Task: estimate the r2SCAN result for Zr$_4$AuGaC$_2$ in P-6m2.
Answer: EFG tensor eigenvalue V$_{zz}$ for Ga -17.5 ×10²¹ V/m², asymmetry parameter η of the Ga EFG tensor 0.00, abs(C$_Q$) for Ga 72.2 MHz, highest Ga NQR frequency 36.1 MHz and asymmetry parameter η of the C EFG tensor 0.00

Task: estimate the r2SCAN with HSE06 band edges result for interstitial H in AgBi3O2(PO4)2 in P1.
Answer: zero-phonon line (ZPL) for hole capture at q = 0 2.73 eV, reorganisation energy λ for hole capture by a centre of charge 0 1.19 eV, mean energy of the phonons coupled to hole capture by a centre of charge 0 46 meV, Huang–Rhys factor S (lower bound, hole capture, q = 0) 25.8, classical activation energy for non-radiative capture of a hole by the defect with charge 0 0.50 eV and emission peak energy for radiative hole capture in charge state 0 1.55 eV

Task: estimate the r2SCAN result for AgZn2 in C2/m.
Answer: reflectance at a wavelength of 450 nm 70 %, reflectance at a wavelength of 550 nm 63 %, reflectance at a wavelength of 633 nm 66 % and reflectance at a wavelength of 650 nm 68 %

Task: estimate the r2SCAN result for La$_6$Au$_2$CO in P2$_1$/c.
Answer: elastic stiffness C11 104 GPa, elastic stiffness C12 53.3 GPa, elastic stiffness C13 53.8 GPa, elastic stiffness C22 104 GPa, elastic stiffness C23 53.0 GPa and elastic stiffness C33 96.2 GPa

Task: estimate the r2SCAN result for V$_2$CrPd$_9$ in P4/mmm.
Answer: product of resistivity and electron mean free path along the least favourable axis 20.0 ×10⁻¹⁶ Ω m²

Q: What does r2SCAN give for Sc4ZrN2 in Cmc21 (remark: the magnetic order is undecided)?
A: The largest atomic magnetic moment is 0.22 μ_B, the μ_0M_s is 0.09 T, the absolute spin polarisation at the Fermi level is 15 % and the energy advantage of parallel spin alignment over the best alternative arrangement is 0.0 meV per magnetic atom.

Q: What does PBEsol+D3 give for Cs3H2F in Immm?
A: The theoretical band gap E$_g$ is 2.6 eV.

Q: What does r2SCAN give for Zr2TiNi4Sb4 in I-42m?
A: The elastic stiffness C11 is 219 GPa, the elastic stiffness C12 is 70.4 GPa, the elastic stiffness C13 is 68.6 GPa, the elastic stiffness C33 is 220 GPa, the elastic stiffness C44 is 62.6 GPa and the elastic stiffness C66 is 69.4 GPa.

Task: estimate the r2SCAN+D4 result for the (100) surface of In5AsSb4 in I-4 (20.3 Å film).
Answer: CBM depth below vacuum 3.7 eV

Q: What does PBEsol+D3 give for the MgHgS$_2$ (110) surface in Pmc2$_1$ (10.6 Å thin film)?
A: The CBM depth below vacuum is 4.5 eV.

Q: What does r2SCAN give for KHgZnF$_6$ in P-31c?
A: The mean Bader charge on potassium atoms is 0.92 e, the mean Bader charge on mercury atoms is 1.52 e, the mean Bader charge on zinc atoms is 1.57 e and the mean Bader charge on fluorine atoms is -0.67 e.

Q: What does r2SCAN give for CrP in P-6m2?
A: The small-sphere absorption in water over the 400–700 nm range is 13 μm²/μm³ and the small-sphere absorption in water over the 700–1350 nm range is 4.4 μm²/μm³.

Task: estimate the r2SCAN result for Zr$_2$Mn$_3$Al in P6$_3$/mmc.
Answer: interband part of Im ε(ω) at a photon energy of 3 eV 14 and interband part of Im ε(ω) at a photon energy of 5 eV 7.6

Q: What does r2SCAN shifted to the HSE06 gap give for Sr2GdRuO6 in C2/m?
A: The n(0) is 2.24, the high-frequency relative permittivity is 5.00, the index of refraction at 589 nm is 2.38, the birefringence in the long-wavelength limit is 0.015, the optical birefringence at 589 nm is 0.024 and the direct optical absorption onset E$_{onset}$ at 1 μm⁻¹ is 2.98 eV.

Q: What does r2SCAN give for Ta$_3$Ni$_2$Pt$_3$ in Immm (remark: metallic, and in good metals electrons carry most of the heat)?
A: The B/G ratio is 2.78, the longitudinal speed of sound is 4.66 km s⁻¹, the transverse acoustic velocity is 2.30 km s⁻¹, the Debye velocity is 2.58 km s⁻¹, the Debye temperature is 313 K and the minimum phonon thermal conductivity is 0.86 W/m·K.

Q: What does r2SCAN+rVV10 give for MnSn$_5$Se$_6$ in C2/m?
A: The electron effective mass m* along a direction tilted 20° from the reciprocal axis a* is 0.17 m_0, the effective electron mass at 20° to the c direction is 0.20 m_0 and the effective electron mass in the b direction is 0.32 m_0.

Q: What does r2SCAN give for hexagonal Ge$_2$Bi$_2$Te$_5$ ((0001)-plane biaxial strain: -0.8%)?
A: The theoretical band gap E$_g$ is 0.8 eV.

Q: What does r2SCAN give for CaMg$_2$CuAu$_4$ in R-3m?
A: The small-sphere absorption in water over the 400–700 nm range is 21 μm²/μm³ and the small-sphere absorption in water over the 700–1350 nm range is 3.0 μm²/μm³.

Task: estimate the r2SCAN+rVV10 result for RbGdTe$_4$ in P4/nbm (evaluated at temperature T = 300 K).
Answer: cubic anharmonic force as a percentage of the harmonic force at classical thermal displacements 22, Γ$_{4ph}$ as a percentage of Γ$_{total}$ for heat-carrying phonons 7 and percentage of lattice thermal conductivity from wave-like tunnelling 8

Task: estimate the r2SCAN result for ZrTa3C4 in Pm-3m.
Answer: λ$_{dip}$ (reflectance) 460 nm and reflectivity at the dip 26 %

Q: What does r2SCAN+U give for Cs2U3(HPO3)4(PO4)2 in C2/m?
A: The bulk modulus B is 33 GPa.

Q: What does r2SCAN give for tilasite (CaMg(AsO$_4$)F)?
A: The electron density-of-states effective mass is 0.50 m_0, the effective density of states in the conduction band at 300 K is 8.8e+18 cm^-3, the energy difference between the first and second conduction bands is 1.47 eV, the effective mass of holes is 6.2 m_0, the hole DOS mass m$_{dh}$ is 6.1 m_0 and the effective density of states in the valence band at 300 K is 3.8e+20 cm^-3.

Task: estimate the r2SCAN+U+rVV10 result for RbCaFe$_2$Cl$_8$ in C2/m.
Answer: net magnetization 0.8 Bohr magnetons per atom

Task: estimate the r2SCAN+D3(BJ)-ATM+SOC result for copper-site silver in ZrRhCuSi$_2$ in I-4m2 (1 in every 5 substituted).
Answer: DOS within ~0.4 eV of E$_F$ 0.450 states/eV per atom

Task: estimate the HSE06 result for CuAuIn2Te4 in I-4.
Answer: theoretical smallest direct gap 0.57 eV, theoretical E$_g$^SOC 0.32 eV and theoretical min. direct gap (incl. SOC) 0.32 eV

Q: What does r2SCAN give for ZrZn$_3$ in P6$_3$/mmc?
A: The reflectance at a wavelength of 450 nm is 48 %, the reflectance at a wavelength of 550 nm is 51 %, the reflectance at a wavelength of 633 nm is 52 % and the reflectance at a wavelength of 650 nm is 53 %.

Task: estimate the r2SCAN result for the Zr$_3$Ge (100) surface in P4$_2$/n (top layer Zr, then Ge and Zr).
Answer: surface energy γ 1.9 J m-2

Q: What does r2SCAN give for Y$_3$WC$_3$ in Cmcm?
A: The EFG tensor eigenvalue V$_{zz}$ for W is 53.8 ×10²¹ V/m² and the asymmetry parameter η of the W EFG tensor is 0.76.

Q: What does r2SCAN+rVV10 give for Na2CuSnSe4 in I-4?
A: The net magnetization is 0.1 Bohr magnetons per atom.

Q: What does r2SCAN+U give for Ba$_2$Ac$_2$Mn$_4$O$_{11}$ in Cmmm?
A: The E above hull is 0.0 meV atom⁻¹, the ρ$_{calc}$ is 7.34 g cm⁻³ and the formation energy with SOC is -2.810 eV atom⁻¹.

Q: What does EV93 give for W$_2$P$_3$ in C2/m (same cell size and shape as W$_2$As$_3$)?
A: The DOS within ~0.2 eV of E$_F$ is 0.422 states/eV per atom.

Task: estimate the r2SCAN result for CaVBr5Cl in P1.
Answer: theoretical band gap E$_g$ 0.4 eV